According to r²SCAN+SOC, ordered W$_{0.75}$Mo$_{0.25}$Se$_2$ [P$\bar{6}$m2] (remark: The undoped crystal's own electrons and holes change the coefficient by 10 μV/K or more up to 10¹⁸ per cm³ at 900 K, and the second set's often at heavier doping and lower temperature too. Those values hang on the gap, and on giving electrons and holes the same relaxation time. r2SCAN usually makes a gap too narrow. HSE06 gives these bands a gap of 1.31 eV) has a undoped Seebeck coefficient with scattering by density of states (600 K) of 401 μV/K and a undoped Seebeck coefficient with scattering by density of states (900 K) of 303 μV/K.
According to r²SCAN+SOC, ZnSnSbAs [Cc] (remark: The undoped crystal's own electrons and holes change the coefficient by 10 μV/K or more up to 10¹⁸ per cm³ at 300 K, up to 10¹⁹ at 600 K and up to 10¹⁹ at 900 K, and the second set's often at heavier doping and lower temperature too. Those values, of which some even have their sign reversed, hang on the gap, and on giving electrons and holes the same relaxation time. r2SCAN usually makes a gap too narrow. HSE06 gives these bands a gap of 0.45 eV) has a undoped Seebeck coefficient with scattering by density of states (300 K) of -170 μV/K, a undoped Seebeck coefficient with scattering by density of states (600 K) of -89 μV/K and a undoped Seebeck coefficient with scattering by density of states (900 K) of -66 μV/K.
According to r²SCAN+SOC, ordered Hg$_{0.5}$Cd$_{0.5}$Te [P3m1] (remark: The undoped crystal's own electrons and holes change the coefficient by 10 μV/K or more up to 10¹⁹ per cm³ at 300 K, up to 10¹⁹ at 600 K and up to 10²⁰ at 900 K, and the second set's often at heavier doping and lower temperature too. Those values, of which some even have their sign reversed, hang on the gap, and on giving electrons and holes the same relaxation time. r2SCAN usually makes a gap too narrow. HSE06 gives these bands a gap of 0.34 eV) has a undoped Seebeck coefficient with scattering by density of states (300 K) of -71 μV/K, a undoped Seebeck coefficient with scattering by density of states (600 K) of -45 μV/K and a undoped Seebeck coefficient with scattering by density of states (900 K) of -39 μV/K.
According to r²SCAN+SOC, cubic antiperovskite Ca$_3$GeO (remark: The undoped crystal's own electrons and holes change the coefficient by 10 μV/K or more up to 10¹⁹ per cm³ at 600 K and up to 10¹⁹ at 900 K, and the second set's often at heavier doping and lower temperature too. Those values hang on the gap, and on giving electrons and holes the same relaxation time. r2SCAN usually makes a gap too narrow. HSE06 gives these bands a gap of 0.44 eV) has a undoped Seebeck coefficient with scattering by density of states (300 K) of 90 μV/K, a undoped Seebeck coefficient with scattering by density of states (600 K) of 59 μV/K and a undoped Seebeck coefficient with scattering by density of states (900 K) of 48 μV/K.
At the HSE06+SOC level, AgCuCdSiTe$_4$ [I$\bar{4}$] shows a undoped Seebeck coefficient with scattering by density of states (600 K) of -766 μV/K and a undoped Seebeck coefficient with scattering by density of states (900 K) of -493 μV/K.
According to HSE06+SOC, HfCoP [Pnma] has a undoped Seebeck coefficient with scattering by density of states (300 K) of -25 μV/K, a undoped Seebeck coefficient with scattering by density of states (600 K) of -46 μV/K and a undoped Seebeck coefficient with scattering by density of states (900 K) of -50 μV/K.
According to r²SCAN+SOC, Mo$_3$Al$_8$ [C2/m] (remark: The undoped crystal's own electrons and holes change the coefficient by 10 μV/K or more up to 10²⁰ per cm³ at 300 K, up to 10²¹ at 600 K and up to 10²¹ at 900 K, and the second set's often at heavier doping and lower temperature too. Those values, of which some even have their sign reversed, hang on the overlap, and on giving electrons and holes the same relaxation time. HSE06 gives these bands a gap of 0.18 eV) has a undoped Seebeck coefficient with scattering by density of states (300 K) of -85 μV/K, a undoped Seebeck coefficient with scattering by density of states (600 K) of -76 μV/K and a undoped Seebeck coefficient with scattering by density of states (900 K) of -69 μV/K.
At the r²SCAN+SOC level, K2Mg5Sn3 [I4/mmm] (remark: The undoped crystal's own electrons and holes change the coefficient by 10 μV/K or more up to 10²¹ per cm³ at 300 K, up to 10²¹ at 600 K and up to 10²¹ at 900 K, and the second set's often at heavier doping and lower temperature too. Those values, of which some even have their sign reversed, hang on the overlap, and on giving electrons and holes the same relaxation time. r2SCAN can close a real gap. HSE06 gives these bands no gap) shows a undoped Seebeck coefficient with scattering by density of states (300 K) of -24 μV/K, a undoped Seebeck coefficient with scattering by density of states (600 K) of -71 μV/K and a undoped Seebeck coefficient with scattering by density of states (900 K) of -83 μV/K.
At the r²SCAN+SOC level, ordered Cd$_{0.25}$Zn$_{0.75}$Se [P$\bar{4}$3m] shows a undoped Seebeck coefficient with scattering by density of states (900 K) of -800 μV/K.
At the r²SCAN+SOC level, InGeSe [R$\bar{3}$m] (remark: The undoped crystal's own electrons and holes change the coefficient by 10 μV/K or more up to 10¹⁸ per cm³ at 600 K and up to 10¹⁹ at 900 K, and the second set's often at heavier doping and lower temperature too. Those values hang on the gap, and on giving electrons and holes the same relaxation time. r2SCAN usually makes a gap too narrow. HSE06 gives these bands a gap of 0.71 eV) shows a undoped Seebeck coefficient with scattering by density of states (300 K) of -679 μV/K, a undoped Seebeck coefficient with scattering by density of states (600 K) of -346 μV/K and a undoped Seebeck coefficient with scattering by density of states (900 K) of -235 μV/K.
According to r²SCAN+SOC, BiSnBS$_4$ [P2$_1$] has a undoped Seebeck coefficient with scattering by density of states (900 K) of 619 μV/K.
According to HSE06+SOC, AgP$_3$Se$_6$ [C2] has a undoped Seebeck coefficient with scattering by density of states (900 K) of 233 μV/K.